Calculated properties

Q: What does r2SCAN give for lithium metaarsenate (LiAsO3) in C2/c, no. 15?
A: The hole effective mass along a direction 5° from [10−1] is 4.1 m_e, the hole effective mass along b is 9.1 m_e and the valence-band hole effective mass at an angle of 28° to the reciprocal axis c* is 13 m_e.

Q: What does r²SCAN+rVV10 give for VK2Te3 in P-1, no. 2?
A: The hole effective mass at 15 degrees from the direction perpendicular to the bc plane is 3.6 m_e, the hole effective mass along a direction 14° from [011] is 6.6 m_e and the effective mass of holes at 20° to the ac-plane normal is 11 m_e.

Task: estimate the r²SCAN+U result for cobalt gallate (CoGa2O4) in P4_122, no. 91.
Answer: effective mass of holes in the a–b plane 16 m_e and m_h* along c 15 m_e

Task: estimate the r2SCAN result for K2CsBO3 in Pmmn, no. 59.
Answer: hole effective mass along a 2.6 m_e, m_h* along c 8.4 m_e and hole effective mass along b 8.6 m_e

Q: What does r2SCAN give for Be2ZnS3 in Fdd2, no. 43?
A: The hole effective mass along a is 0.52 m_e, the m_h* along c is 0.79 m_e and the hole effective mass along b is 1.6 m_e.

Q: What does r²SCAN+U give for K3CrW2O9 in P-3m1?
A: The effective mass of holes in the a–b plane is 2.2 m_e and the m_h* along c is 16 m_e.

Task: estimate the r²SCAN+rVV10 result for C18H20O in P-1, no. 2.
Answer: effective hole mass along a direction 8° from the a axis 12 m_e, hole mass m_h at 20° off the b-axis 23 m_e and valence-band hole effective mass at an angle of 17° to the reciprocal axis c* 31 m_e

Q: What does r2SCAN give for Cs2TiF6 in P-3m1?
A: The effective mass of holes in the a–b plane is 23 m_e.

Task: estimate the r²SCAN+rVV10 result for CeHg3Se2F6 in C2/m.
Answer: valence-band hole effective mass at an angle of 5° to c 0.63 m_e, hole effective mass along b 2.8 m_e and hole effective mass at 5 degrees from the direction perpendicular to the bc plane 3.9 m_e

Q: What does r²SCAN+rVV10 give for NbTlOI4 in C2, no. 5?
A: The m_h* along c is 0.31 m_e, the hole effective mass perpendicular to the bc plane is 0.94 m_e and the hole effective mass along b is 2.9 m_e.

Q: What does r²SCAN+U give for TiSc2NiO6 in R3, no. 146?
A: The effective mass of holes in the a–b plane is 13 m_e and the m_h* along c is 12 m_e.

Q: What does r2SCAN give for ordered AlAs0.5P0.5 in P-4m2, no. 115?
A: The effective mass of holes in the a–b plane is 0.53 m_e and the m_h* along c is 0.59 m_e.

Task: estimate the r²SCAN+U+rVV10 result for MnTlLi2Cl6 in P-1, no. 2.
Answer: hole effective mass along a direction 12° from [1−11] 0.51 m_e, hole effective mass along a direction 11° from [110] 1.6 m_e and hole effective mass along a direction 25° from [1−1−1] 2.5 m_e

Task: estimate the r²SCAN+U result for Li4Fe3TeO12 in P2.
Answer: [10−1] hole mass 4.2 m_e and [101] hole mass 34 m_e

Task: estimate the r²SCAN+U+rVV10 result for VTaI6 in P-31m, no. 162.
Answer: effective mass of holes in the a–b plane 2.8 m_e and m_h* along c 0.51 m_e

Q: What does r²SCAN+rVV10 give for SrSn2Cl6·5H2O in C2/c, no. 15?
A: The [10−1] hole mass is 3.2 m_e, the hole effective mass along b is 11 m_e and the valence-band hole effective mass at an angle of 23° to the reciprocal axis c* is 17 m_e.